Ca2Au3Ge2 in C2/m by r2SCAN => absorptive part of the interband relative permittivity at 0.5 eV 37, absorptive part of the interband relative permittivity at 0.75 eV 32, absorptive part of the interband relative permittivity at 1 eV 41, absorptive part of the interband relative permittivity at 1.25 eV 33, absorptive part of the interband relative permittivity at 1.5 eV 26, absorptive part of the interband relative permittivity at 2 eV 19
Cu4AgBi in F-43m by r2SCAN => absorptive part of the interband relative permittivity at 0.5 eV 87, absorptive part of the interband relative permittivity at 0.75 eV 65, absorptive part of the interband relative permittivity at 1 eV 93, absorptive part of the interband relative permittivity at 1.25 eV 59, absorptive part of the interband relative permittivity at 1.5 eV 23, absorptive part of the interband relative permittivity at 2 eV 18
Pd2In2Bi in P4/mbm by r2SCAN => absorptive part of the interband relative permittivity at 3 eV 9.2, absorptive part of the interband relative permittivity at 5 eV 7.1
Ca3Cu2In7 in R-3m by r2SCAN => absorptive part of the interband relative permittivity at 0.5 eV 83, absorptive part of the interband relative permittivity at 0.75 eV 50, absorptive part of the interband relative permittivity at 1 eV 43, absorptive part of the interband relative permittivity at 1.25 eV 31, absorptive part of the interband relative permittivity at 1.5 eV 24, absorptive part of the interband relative permittivity at 2 eV 19
TiFe4Ga3 in Pmmm by r2SCAN => absorptive part of the interband relative permittivity at 0.5 eV 62, absorptive part of the interband relative permittivity at 0.75 eV 52, absorptive part of the interband relative permittivity at 1 eV 47, absorptive part of the interband relative permittivity at 1.25 eV 37, absorptive part of the interband relative permittivity at 1.5 eV 30, absorptive part of the interband relative permittivity at 2 eV 18
Zr5Ru6Sb in Immm by r2SCAN => absorptive part of the interband relative permittivity at 3 eV 22, absorptive part of the interband relative permittivity at 5 eV 16
AuRhSnSe3 in Cmcm by r2SCAN => absorptive part of the interband relative permittivity at 3 eV 14, absorptive part of the interband relative permittivity at 5 eV 6.9
SrRh6As4 in P-6m2 by r2SCAN => absorptive part of the interband relative permittivity at 0.5 eV 44, absorptive part of the interband relative permittivity at 0.75 eV 36, absorptive part of the interband relative permittivity at 1 eV 20, absorptive part of the interband relative permittivity at 1.25 eV 20, absorptive part of the interband relative permittivity at 1.5 eV 23, absorptive part of the interband relative permittivity at 2 eV 21
MnNi5Te in P4/mmm by r2SCAN => absorptive part of the interband relative permittivity at 3 eV 12, absorptive part of the interband relative permittivity at 5 eV 7.1
Ta5Ru6Rh in Immm by r2SCAN => absorptive part of the interband relative permittivity at 0.5 eV 55, absorptive part of the interband relative permittivity at 0.75 eV 36, absorptive part of the interband relative permittivity at 1 eV 30, absorptive part of the interband relative permittivity at 1.25 eV 30, absorptive part of the interband relative permittivity at 1.5 eV 25, absorptive part of the interband relative permittivity at 2 eV 31
Sr2Au4In3Sn in P-4m2 by r2SCAN => absorptive part of the interband relative permittivity at 0.5 eV 73, absorptive part of the interband relative permittivity at 0.75 eV 53, absorptive part of the interband relative permittivity at 1 eV 34, absorptive part of the interband relative permittivity at 1.25 eV 34, absorptive part of the interband relative permittivity at 1.5 eV 28, absorptive part of the interband relative permittivity at 2 eV 13
Pt3Bi2Te2 in C2/m by r2SCAN => absorptive part of the interband relative permittivity at 0.5 eV 64, absorptive part of the interband relative permittivity at 0.75 eV 50, absorptive part of the interband relative permittivity at 1 eV 45, absorptive part of the interband relative permittivity at 1.25 eV 38, absorptive part of the interband relative permittivity at 1.5 eV 30, absorptive part of the interband relative permittivity at 2 eV 21
Hf2Ni5Cu2 in C2/m by r2SCAN => absorptive part of the interband relative permittivity at 3 eV 15, absorptive part of the interband relative permittivity at 5 eV 8.5
Ba3GaGe3 in Imm2 by r2SCAN => absorptive part of the interband relative permittivity at 3 eV 14, absorptive part of the interband relative permittivity at 5 eV 6.9
SrRu4Sn6 in I-42m by r2SCAN => absorptive part of the interband relative permittivity at 0.5 eV 46, absorptive part of the interband relative permittivity at 0.75 eV 14, absorptive part of the interband relative permittivity at 1 eV 11, absorptive part of the interband relative permittivity at 1.25 eV 15, absorptive part of the interband relative permittivity at 1.5 eV 20, absorptive part of the interband relative permittivity at 2 eV 14
Ca2RhSb2 in C2/m by r²SCAN+rVV10 => absorptive part of the interband relative permittivity at 3 eV 8.7, absorptive part of the interband relative permittivity at 5 eV 7.0